At the DFT (PBEsol) level, ScRh$_6$Ir (space group Fm$\bar{3}$m, cubic) (wavelength: 633, thickness: 10) shows a least plasma energy over polarisations of 6.99 eV, a reflectance at 633 nm of 79 %, a plasmonic quality −ε1/ε2 at 633 nm of 1.05, a lightness L* of 90, a redness a* of -2 and a yellowness b* of 8. At the DFT (PBEsol) level, CaMgAl (space group Imma, orthorhombic) (wavelength: 300, thickness: 10) shows a least plasma energy over polarisations of 4.66 eV, a ratio of the second-greatest to the greatest of the three principal plasma energies of 0.78, a reflectance at 300 nm of 60 %, a plasmonic quality −ε1/ε2 at 300 nm of 0.97, a lightness L* of 84 and a redness a* of 2. At the r2SCAN meta-GGA level, SrPa$_2$Pt$_3$P$_3$ (space group P$\bar{6}$m2, hexagonal) (wavelength: 633, thickness: 10) shows a least plasma energy over polarisations of 1.34 eV, a reflectance at 633 nm of 48 %, a plasmonic quality −ε1/ε2 at 633 nm of 0.00, a lightness L* of 71, a redness a* of 6 and a yellowness b* of 2. At the DFT (PBE) level, MgPt4Al4 (space group R-3m) (wavelength: 633, thickness: 10) shows a least plasma energy over polarisations of 4.75 eV, a reflectance at 633 nm of 66 %, a plasmonic quality −ε1/ε2 at 633 nm of 0.86, a lightness L* of 79, a redness a* of 4 and a yellowness b* of 11. According to r2SCAN+rVV10, HgTaS$_2$ (space group P6$_3$/mmc, hexagonal) has a least plasma energy over polarisations of 0.93 eV, a share of sunlight that a flat surface absorbs of 64 %, a reflectance at 633 nm of 35 %, a transmittance of daylight through a film 10 nm thick of 42 % and a contrast of the reflectance between polarisations at 633 nm of 24 points. At the DFT (PBE) level, YBiSe (space group P4/nmm, tetragonal) (wavelength: 633, thickness: 10) shows a least plasma energy over polarisations of 0.64 eV, a reflectance at 633 nm of 42 %, a plasmonic quality −ε1/ε2 at 633 nm of 0.00, a lightness L* of 72, a redness a* of 0.00 and a yellowness b* of 4. At the DFT (PBEsol) level, BaMg$_2$In$_2$ (space group I4/mmm, tetragonal) (wavelength: 300, thickness: 10) shows a least plasma energy over polarisations of 4.18 eV, a ratio of the second-greatest to the greatest of the three principal plasma energies of 0.81, a reflectance at 300 nm of 62 %, a plasmonic quality −ε1/ε2 at 300 nm of 1.06, a lightness L* of 79 and a redness a* of 2. At the DFT (PBE) level, HfTa$_3$N$_6$ (space group C2/m, monoclinic) (wavelength: 633, thickness: 10) shows a least plasma energy over polarisations of 2.34 eV, a width of the clear window above the lowest plasmon of 0.00 eV, a reflectance at 633 nm of 35 %, a plasmonic quality −ε1/ε2 at 633 nm of 0.00, a lightness L* of 69 and a redness a* of -4.